DFT results

monoclinic CoFeGe2O6 (C2/c), at 600 K
functional: r2SCAN+U
median free path (heat carriers): 22 nm
median speed (heat carriers): 3.2 km/s
median lifetime (heat carriers): 5.9 ps

hexagonal ordered Sr0.5Ca0.5Ni2Si (P-6m2)
functional: r2SCAN
unscreened plasma energy of free electrons: 5.48 eV
least unscreened plasma energy over polarisations: 1.68 eV
lowest plasmon: 4.19 eV
width of clear window above plasmon: 0.00 eV
plasmonic quality −ε1/ε2 at 633 nm: 0.16
sunlight absorbed by an opaque piece: 41 %

orthorhombic ordered CdSe0.4Te0.6 (Imm2), (100) surface, 4.5 Å film
functional: HSE06
surface ionization energy: 6.03 eV

monoclinic Ba6PtO5 (C2/m)
functional: r2SCAN
hole mass (at 3° from [10−1]): 0.41 m_e
hole mass (at 2° from [101]): 3.5 m_e
hole mass (along b): 6.2 m_e

tetragonal LaMg11 (I41/amd)
functional: r2SCAN
field gradient Vzz (La): 0.26 ×10²¹ V/m²
field gradient's asymmetry (La): 0.00
quadrupole coupling size (La): 1.29 MHz
highest NQR line (La): 0.277 MHz

BaMgSn2O6 (R3)
functional: MS1
hole mass (harmonic mean over directions): 2.766 m_e

ZnIn2Te2Se2 (P1)
functional: r2SCAN+rVV10
distance to the next valence band: 0.13 eV

Sn2Pb3Si3 (Amm2), +1.5% biaxial strain in the (001) plane
functional: r2SCAN
energy relative to the unstrained cell: 3.031 meV/atom
mean in-plane stress, positive in tension: 1.011 GPa

monoclinic Sr2Zn2SiN4 (P21/c)
functional: r2SCAN
density: 4.04 g/cm³
energy above competing phases: 136 meV/atom
cohesive energy: 4.10 eV/atom

Cd2Zn3S2Te3 (R3m), at 0.5 GPa
functional: Stillinger-Weber (force field)
volume: 26.5 Å³/atom

rhombohedral IrTe6I3 (R-3c), Cl_I, 1 in 12
functional: HSE06+D3
calculated widest gap near the Fermi level: 1.540 eV
calculated gap between filled and empty levels: 1.540 eV

olivine-type Mg2SiS4 (Pnma), n-type conduction
functional: HSE06 + SOC
highest power factor over relaxation time (with a coefficient of at least 100 microvolt per K, 300 K): 3.4 ×10¹⁰ W/(m K² s)
highest power factor over relaxation time (with a coefficient of at least 100 microvolt per K, 600 K): 14 ×10¹⁰ W/(m K² s)

MgNi2O4 (Cm)
functional: r2SCAN+U
electron density of states mass: 1.0 m_e
effective density of conduction states at 300 K: 2.5e+19 per cm³
distance to the next conduction band of its spin: 0.31 eV
distance to the conduction bottom of the other spin: 0.32 eV
hole mass: 1.7 m_e
hole density of states mass: 1.2 m_e

orthorhombic YScMg (Cmcm)
functional: r2SCAN
unscreened plasma energy of free electrons: 2.69 eV
least unscreened plasma energy over polarisations: 1.68 eV
lowest plasmon: 11.65 eV
plasmonic quality −ε1/ε2 at 633 nm: 0.11
sunlight absorbed by an opaque piece: 43 %
daylight through a 10 nm film: 25 %

monoclinic CuAg3Zn2Si2S8 (C2)
functional: PET-MAD-S 1.6+D3(BJ) (machine-learned potential)
bulk modulus: 69 GPa

cubic ZrPdZn2 (F-43m)
functional: r2SCAN
mean Bader basin volume (Zr): 13.9 Å³
mean Bader basin volume (Pd): 20.4 Å³
mean Bader basin volume (Zn): 14.9 Å³

type-IV clathrate Si (P6/mmm)
functional: r2SCAN
hole mass (in the ab plane): 0.31 m_e
hole mass (along c): 4.2 m_e
experiment: Si (Fd-3m): hole mass 0.537 m_e; Si (diamond, Fd-3m): hole mass 0.5 m_e (298 K)

hexagonal DyTmH2Cl4 (P-6m2)
functional: r2SCAN+rVV10 shifted to the HSE06 gap
remark: 4f levels left out
onset of direct absorption at 1 per μm: 5.41 eV
calculated onset above band gap: 0.01 eV
onset of direct absorption at 10 per μm: 5.70 eV
direct absorption at 589 nm: 0.00 per μm
efficiency of an ideal solar cell 0.5 μm thick by direct absorption: 0.0 %

orthorhombic LaRhPt4 (Cmmm)
functional: r2SCAN
remark: metallic, and in good metals electrons carry most of the heat
bulk over shear modulus: 2.42
longitudinal sound speed: 4.42 km/s
transverse sound speed: 2.28 km/s
mean sound speed: 2.56 km/s
Debye temperature: 288 K
minimum lattice thermal conductivity: 0.72 W/(m K)

ZnGa4As4S (R3m)
functional: r2SCAN
largest Pockels coefficient: 2.76 pm/V
largest n3r: 90.1 pm/V
largest n3r over the permittivity along the field: 7.09 pm/V

trigonal BaBAsO5 (P3121), (11-20) surface, a half layer of O termination above BaAs (out of BaBAs), 2 O and 2 B, from the bulk band edges
functional: r2SCAN
surface ionization energy: 7.20 eV

Cd4SSeTe2 (R3m)
functional: rMS-RPBEl
remark: doubtful: it includes the strain energy of another functional's geometry
energy of formation: -0.47 eV/atom

a-Ge-Se-As (30 at.% Se and 28 at.% As, balance Ge)
functional: r2SCAN+rVV10
remark: a learned potential made the glass; this method failed its lab check; its conductivities tend to be low
Allen-Feldman thermal conductivity at 300 K: 0.216 W/(m K)
thermal diffusivity at 300 K: 0.141 mm²/s

monoclinic InGa5P2As4 (Pm), +1.2% biaxial strain in the (001) plane
functional: r2SCAN
volume: 23.2 Å³/atom

CaZn2AlSi (I-4m2)
functional: HSE06
volume: 18.6 Å³/atom

orthorhombic Sn2(PO4)Cl (Ama2), n-type conduction
functional: r2SCAN + SOC
highest power factor over relaxation time (300 K): 9.6 ×10¹⁰ W/(m K² s)
highest power factor over relaxation time (600 K): 27 ×10¹⁰ W/(m K² s)
highest power factor over relaxation time (900 K): 40 ×10¹⁰ W/(m K² s)

hexagonal ordered Sr2Cu2As0.5P0.5Bi (P-6m2)
functional: r2SCAN
density: 6.309 g/cm³
mean distance to the nearest neighbour: 2.801 Å
lattice constant a: 4.435 Å
lattice constant c: 17.44 Å
mean distance from the Cu site to its 3 nearest neighbours: 2.560 Å

orthorhombic KGaH2 (Pnma)
functional: r2SCAN + SOC
valence spin splitting: 0.00 meV
valence spin splitting coefficient α: 0.00 eV Å
conduction spin splitting: 0.00 meV
conduction spin splitting coefficient α: 0.00 eV Å

tetragonal HfPt2Ag (P4/mmm)
functional: r2SCAN
unscreened plasma energy of free electrons: 5.08 eV
least unscreened plasma energy over polarisations: 3.73 eV
sunlight absorbed by an opaque piece: 49 %
daylight through a 10 nm film: 17 %
width of hyperbolic range: 0.16 eV
mean interband ε2 from 800 to 2500 nm: 9.5

orthorhombic VRuPd (Cmc21)
functional: r2SCAN
permittivity at 633 nm (ε1): -3.2
permittivity at 633 nm (ε2): 40

brannerite-type ZnV2O6
functional: r2SCAN
elastic constant (C11): 138 GPa
elastic constant (C12): 83.1 GPa
elastic constant (C13): 30.1 GPa
elastic constant (C22): 231 GPa
elastic constant (C23): 79.4 GPa
elastic constant (C33): 86.7 GPa

phosphosiderite (FePO4·2H2O)
functional: r2SCAN+U
elastic constant (C46): 0.6 GPa